V₆GeAs (Pm3̄, No. 200) / r²SCAN / average net Bader charge per V atom: 0.48 e / average net Bader charge per Ge atom: -1.39 e / average net Bader charge per As atom: -1.49 e
Ba₅NbN₅ (Pbcm, No. 57) / r²SCAN / average net Bader charge per Ba atom: 1.32 e / average net Bader charge per Nb atom: 2.16 e / average net Bader charge per N atom: -1.75 e
Pd₂PtSn (P4/mmm, No. 123) / r²SCAN / average net Bader charge per Pd atom: -0.20 e / average net Bader charge per Pt atom: -0.61 e / average net Bader charge per Sn atom: 1.01 e
ScTi₂Co₂ (I4/mmm, No. 139) / r²SCAN / average net Bader charge per Sc atom: 1.55 e / average net Bader charge per Ti atom: 1.07 e / average net Bader charge per Co atom: -1.84 e